Simulation summary

crystal  symmetry  theory  remark  result
Na₂MnFe₂(PO₄)₃  C2/c  r²SCAN+U  -  electrons per atom (filled shells, Mn 3d) 5.2; band centre from the valence band top (filled shells, Mn 3d) -2.83 eV; electrons per atom (filled shells, Fe 3d) 5.9; band centre from the valence band top (filled shells, Fe 3d) -5.52 eV; electrons per atom (filled shells, P 3p) 1.0; band centre from the valence band top (filled shells, P 3p) -6.81 eV
V₃CrAl₂C₂  P3m1  DFT (PBEsol)  -  volume 11.5 Å³ per atom
HfZrPdAg  P4mm  DFT (r2SCAN)  metallic, and in good metals electrons carry most of the heat  bulk over shear modulus 2.27; longitudinal sound speed 4.42 km/s; transverse sound speed 2.33 km/s; mean sound speed 2.61 km/s; Debye temperature 291 K; minimum lattice thermal conductivity 0.71 W/(m K)
B₄O₃N₂  Cmcm  r²SCAN+rVV10  -  electron self-trapping energy 0.37 eV; depth of the self-trapped electron's level 2.99 eV